{"compound": "Fe3N2", "space_group": "No. 139", "method": "hybrid DFT (HSE06)", "remark": "not the ground state", "magnetic moment per formula unit [μB]": 0.00}
{"compound": "CdZnNi4O8", "space_group": "No. 82", "method": "hybrid DFT (HSE06)", "remark": "another spin order may be lower", "magnetic moment per formula unit [μB]": 4.00}
{"compound": "Ti7N6", "space_group": "R-3", "method": "DFT (r2SCAN)", "magnetic moment per formula unit [μB]": 0.00}
{"compound": "UCdLi2Se4", "space_group": "No. 10", "method": "DFT (r2SCAN)", "magnetic moment per formula unit [μB]": 2.0}
{"compound": "Zn3NiCe2", "space_group": "No. 25", "method": "DFT (r2SCAN)", "remark": "another spin order may be lower", "magnetic moment per formula unit [μB]": 1.54}
{"compound": "CdTiB2O6", "space_group": "No. 149", "method": "DFT (r2SCAN)", "magnetic moment per formula unit [μB]": 0.00}
{"compound": "Ba3Sc2Cr2As2O5", "space_group": "I4/mmm", "method": "DFT (r2SCAN)", "magnetic moment per formula unit [μB]": 0.00}
{"compound": "MoCs2F6", "space_group": "No. 164", "method": "vdW-DF2", "magnetic moment per formula unit [μB]": 2.00}
{"compound": "BiGd2O2", "space_group": "No. 139", "method": "LDA (VWN)", "remark": "other calculations of this phase find no net moment", "magnetic moment per formula unit [μB]": 13.95}
{"compound": "Zr2Tb4N5", "space_group": "No. 166", "method": "DFT (r2SCAN)", "remark": "4f moments left out", "magnetic moment per formula unit [μB]": 0.36}
{"compound": "Hg3Se2S", "space_group": "No. 9", "method": "r²SCAN+rVV10", "magnetic moment per formula unit [μB]": 0.00}
{"compound": "orthorhombic Ti3Bi4O12", "space_group": "No. 41", "method": "hybrid DFT (HSE06)", "magnetic moment per formula unit [μB]": 0.00}
{"compound": "MnAl2S2Se2", "space_group": "P1", "method": "TASK", "remark": "another spin order may be lower", "magnetic moment per formula unit [μB]": 5.00}
{"compound": "Sc2SnSb", "space_group": "Cmcm", "method": "optB86b-vdW", "magnetic moment per formula unit [μB]": 0.00}
{"compound": "CoFe5Li6O12", "space_group": "No. 12", "method": "DFT (r2SCAN)", "remark": "another spin order may be lower", "magnetic moment per formula unit [μB]": 4.99}
{"compound": "BiAuCs6F2", "space_group": "No. 225", "method": "DFT (r2SCAN)", "magnetic moment per formula unit [μB]": 0.00}
{"compound": "Cr4SiSe8", "space_group": "F-43m", "method": "DFT (r2SCAN)", "magnetic moment per formula unit [μB]": 0.00}
{"compound": "Mg2Zr5Pt", "space_group": "I4/mcm", "method": "DFT (r2SCAN)", "remark": "the magnetic order is undecided", "magnetic moment per formula unit [μB]": 0.00}
{"compound": "Bi3LaO6", "space_group": "No. 121", "method": "r²SCAN+rVV10", "magnetic moment per formula unit [μB]": 0.00}
{"compound": "SnAlNiMn", "space_group": "No. 216", "method": "DFT-PBEsol", "remark": "another spin order may be lower", "magnetic moment per formula unit [μB]": 3.60}
{"compound": "Co2RhRu", "space_group": "No. 156", "method": "revPBE", "remark": "another spin order may be lower", "magnetic moment per formula unit [μB]": 3.06}
{"compound": "Cu2SrBaS3", "space_group": "No. 47", "method": "DFT (r2SCAN)", "magnetic moment per formula unit [μB]": 0.00}
{"compound": "VLuAsO", "space_group": "No. 51", "method": "DFT-PBEsol", "magnetic moment per formula unit [μB]": 0.00}
{"compound": "Cd3TeO6", "space_group": "No. 14", "method": "hybrid DFT (HSE06)", "magnetic moment per formula unit [μB]": 0.00}
{"compound": "CsCl-type TbMg", "method": "hybrid DFT (HSE06)", "remark": "other calculations of this phase find no net moment", "magnetic moment per formula unit [μB]": 6.91}
{"compound": "CsCl-type InRh", "method": "r²SCAN+rVV10", "magnetic moment per formula unit [μB]": 0.00}
{"compound": "double perovskite WMnCa2O6", "method": "r²SCAN+U", "magnetic moment per formula unit [μB]": 0.00}
{"compound": "Co5Ge", "space_group": "No. 38", "method": "DFT-PBEsol", "remark": "doubtful: it relaxed to a cell whose proportions differ from the given one's by over 8%; another spin order may be lower", "magnetic moment per formula unit [μB]": 6.59}
{"compound": "Ni2MoWSi2", "space_group": "No. 36", "method": "DFT (r2SCAN)", "magnetic moment per formula unit [μB]": 0.00}
{"compound": "CuAg2NaTe2", "space_group": "No. 160", "method": "DFT (r2SCAN)", "magnetic moment per formula unit [μB]": 0.00}
{"compound": "Sn2SeS", "space_group": "No. 26", "method": "r²SCAN+rVV10", "magnetic moment per formula unit [μB]": 0.00}
{"compound": "GaKTe2", "space_group": "No. 140", "method": "hybrid DFT (HSE06)", "magnetic moment per formula unit [μB]": 0.00}